ordered Hf₀.₅Zr₀.₅S₀.₇₅Se₁.₂₅ (space group P3m1), +1.5% (0001) biaxial strain | HSE06+D3(BJ) | volume per atom: 23.3 Å³ per atom
IGZO (space group P2/m), Zn_Ga–V_In pair, chemically ordered alloy | DFT-HSE06 (remark: Zn_Ga–v_In(-4) can rearrange into a lower defect; Zn_Ga–v_In(-4) may not be converged; Zn_Ga–v_In can rearrange into a lower defect) | binding energy of the complex (energy released on pairing) for Fermi energy at the conduction band edge: -0.96 eV
CrGeMoO₆ (space group P4₂nm) | r²SCAN+U | slope of Eg versus pressure: -6.3 meV/GPa | computed V(dE_g/dV): 1.58 eV | computed logarithmic volume derivative of the minimum direct bandgap: 1.58 eV | volume scaling exponent of the magnetic moment: 0.32 | K: 248 GPa
AgRuF₇ (space group P2₁/c) | DFT-r2SCAN | bulk/shear modulus ratio: 2.73 | longitudinal sound velocity vL: 2.40 km/s | transverse acoustic velocity: 1.19 km/s | average elastic wave velocity vm: 1.34 km/s | TD: 164 K | minimum lattice thermal conductivity κ_min: 0.45 W/m-K